r2SCAN predicts that TiRhCu2 (I4/mmm, tetragonal) has a formation enthalpy of -0.41 eV per atom. r2SCAN predicts that La5AuSn2 (Pbam) has a density of states at the Fermi level with spin-orbit coupling of 0.61 per eV per atom. rev-vdW-DF2 predicts that a sheet of BiSbS3 (C2/m) (2 layers) has a cleavage energy of 0.29 J m⁻². r²SCAN + SOC predicts that TaNiP (Pnma) (remark: The undoped crystal's own electrons and holes change the coefficient by 10 μV/K or more up to 10²¹ per cm³ at 300 K, up to 10²¹ at 600 K and up to 10²¹ at 900 K, and the second set's often at heavier doping and lower temperature too. Those values hang on the overlap, and on giving electrons and holes the same relaxation time. r2SCAN can close a real gap. HSE06 gives these bands no gap) has an intrinsic carrier conc. (T = 300 K) of 2.6e+20 cm⁻³, an intrinsic carrier conc. (T = 600 K) of 4.2e+20 cm⁻³ and an intrinsic carrier conc. (T = 900 K) of 7.2e+20 cm⁻³. PBEsol predicts that In2GaAl3P6 (P31m, trigonal) has a lowest optical-branch frequency at the BZ center (negative for an imaginary mode) of 76.38 cm^-1, an orientationally averaged electronic relative permittivity εr,∞ of 9.428, a directionally averaged long-wavelength refractive index of 3.071 and a birefringence (ne − no) of 0.064. r²SCAN + SOC predicts that electron transport in α-zinc pyrovanadate (C2/c, monoclinic) has a Seebeck coefficient α for a doping density of 1e+18/cm³ at 900 K of -781 μV K⁻¹, a Seebeck coefficient α for a doping density of 1e+19/cm³ at 900 K of -583 μV K⁻¹, a Seebeck coefficient α for a doping density of 1e+20/cm³ at 900 K of -384 μV K⁻¹ and a Seebeck coefficient α for a doping density of 1e+21/cm³ at 900 K of -185 μV K⁻¹. the RPA on a second structure type (on r²SCAN's orbitals) gives NaCaSb (P-62m, hexagonal) a RPA total energy of the ZrBeSi-type polymorph relative to this structure of 7 meV/atom. r²SCAN+rVV10 gives Zr2InBi2 (P4/mbm) a density of electronic states at εF of 0.55 per eV per atom.